Computed values

AuNb2Te4 [C2/m] by r²SCAN+rVV10 => convex hull distance ΔE_hull 96 meV/atom, cohesion energy 4.28 eV atom⁻¹, D(EF) 0.57 per eV per atom, unenhanced Sommerfeld coefficient γ 9.38 mJ/(mol K²), theoretical density 8.55 g/cm^3, E_form (SOC) -0.363 eV atom⁻¹